Q: What does rev-vdW-DF2 give for SrPbZn2O2S2 (P3m1) (+2.4% uniaxial strain along [11-20], other dimensions held)?
A: The median energy of the optical transitions is 5.343 eV, the energy relative to the unstrained cell is 3.535 meV/atom and the uniaxial stress, positive in tension is 2.550 GPa.

Task: estimate the GAM result for α-carbon monoxide.
Answer: median energy of the optical transitions 10.31 eV

Task: estimate the LAK result for Pb₂Cd₃SnSe₆ (P3m1).
Answer: median energy of the optical transitions 3.175 eV

Q: What does MN12-SX give for Y2TaNbO8 (I-4) (1 + 1 superlattice)?
A: The median energy of the optical transitions is 10.50 eV.